DFT results

We ran r2SCAN+rVV10 on C6H8B2O4 (P-1, No. 2) and found that its unit cell volume (Z = 1) is 171.8 Å³.
We ran r2SCAN on LuPtIn (Pnma, No. 62) and found that its unit cell volume (12 atoms) is 251.4 Å³ and its volume per atom is 20.95 Å³.
We ran HSE06 on TiCo2Al3 (P4/mmm) and found that its unit cell volume (Z = 1) is 76.16 Å³.
When tetragonal AgInSe2 is calculated with r2SCAN, the unit cell volume is 449.1 Å³ and the number of formula units Z is 4.
We ran r2SCAN+rVV10 on TlNp2Br6 (C2/m) and found that its unit cell volume (Z = 2) is 673.7 Å³.
When CaF2-type PtAl2 is calculated with revPBE, the unit cell volume is 215.3 Å³ and the number of atoms in the cell is 12.
When Al7N2P4As (R3m, No. 160) is calculated with PBEsol, the unit cell volume (hexagonal axes, Z = 3) is 742.4 Å³.
We ran r2SCAN on Ta2W (P4/mmm) and found that its unit cell volume is 103.3 Å³ and its number of formula units Z is 2.
We ran PET-OMat-S (machine-learned potential) on Cu2SnBi (P-6m2, No. 187) and found that its unit cell volume is 82.25 Å³ and its number of formula units Z is 1.
When C8H16F4O2Te (P-1, No. 2) is calculated with r2SCAN+rVV10, the unit cell volume (62 atoms) is 543.1 Å³ and the volume per atom is 8.760 Å³.
We ran SevenNet-l3i5 (machine-learned potential) on MoMn3Ge2C2 (P3m1) and found that its unit cell volume is 93.20 Å³ and its number of atoms in the cell is 8.
When CaSn2P2 (R-3m, No. 166) is calculated with r2SCAN+rVV10, the unit cell volume (hexagonal axes) is 364.2 Å³ and the number of atoms in the cell is 15.
When AuMnSb (I-4m2, No. 119) is calculated with r2SCAN, the unit cell volume is 132.0 Å³, the number of formula units Z is 2 and the volume per atom is 22.00 Å³.
When V2B2C (R-3m, No. 166) is calculated with r2SCAN, the unit cell volume (hexagonal axes) is 124.7 Å³ and the number of atoms in the cell is 15.
When La2Au4Zn3Al (P-4m2, No. 115) is calculated with r2SCAN, the unit cell volume (10 atoms) is 207.2 Å³ and the volume per atom is 20.72 Å³.
When ZnGaSnBi2Sb (Imm2, No. 44) is calculated with r2SCAN+SOC, the unit cell volume (Z = 2) is 396.3 Å³ and the volume per atom is 33.02 Å³.
When GaTiSbO6 (Fdd2) is calculated with r2SCAN+rVV10, the unit cell volume is 1526 Å³ and the number of formula units Z is 16.
We ran r2SCANh on Mg3NiO4 (Cmmm, No. 65) and found that its unit cell volume (Z = 2) is 146.3 Å³.
When AuZn2Ga (P4/mmm, No. 123) is calculated with vdW-DF3-opt1, the unit cell volume (4 atoms) is 63.29 Å³.
We ran PBEsol on KScRu2O6 (P4/mmm) and found that its unit cell volume is 113.3 Å³ and its number of atoms in the cell is 10.
We ran r2SCAN+rVV10 on Hf2In2N (P63/mmc, No. 194) and found that its unit cell volume is 184.6 Å³, its number of atoms in the cell is 10 and its volume per atom is 18.46 Å³.
When SnGe (Pmna, No. 53) is calculated with r2SCAN, the unit cell volume is 229.6 Å³, the number of formula units Z is 4 and the volume per atom is 28.70 Å³.
We ran PBEsol on YLu2ScO6 (R3) and found that its unit cell volume (hexagonal axes) is 421.2 Å³, its number of formula units Z is 3 and its volume per atom is 14.04 Å³.
We ran MACE-MPA-0 (machine-learned potential) on BaNi2P2 (I4/mmm, No. 139) and found that its unit cell volume is 186.6 Å³, its number of formula units Z is 2 and its volume per atom is 18.66 Å³.
When Sr4Nb2O9 (C2/c) is calculated with r2SCAN, the unit cell volume (Z = 8) is 1723 Å³.
When Ag (Fm-3m, No. 225) is calculated with SevenNet-0 (machine-learned potential), the unit cell volume (4 atoms) is 72.37 Å³ and the volume per atom is 18.09 Å³.
When TaB2 (R-3m, No. 166) is calculated with PBEsol, the unit cell volume (hexagonal axes, Z = 3) is 92.83 Å³.
We ran BEEF-vdW on Sn2TaSe4Te2 (C2/m, No. 12) and found that its unit cell volume (18 atoms) is 549.2 Å³.
When MgZn5Se6 (R3, No. 146) is calculated with r2SCAN, the unit cell volume (hexagonal axes) is 839.3 Å³ and the number of atoms in the cell is 36.
We ran HSE06 on Ti3VSiC2 (Cmcm, No. 63) and found that its unit cell volume (28 atoms) is 335.4 Å³.
We ran PET-OMAD-S (machine-learned potential) on V3Mo2 (Fmmm, No. 69) and found that its unit cell volume (20 atoms) is 276.0 Å³ and its volume per atom is 13.80 Å³.
We ran r2SCAN on PbBiO2I (Cmcm, No. 63) and found that its unit cell volume (Z = 4) is 457.2 Å³.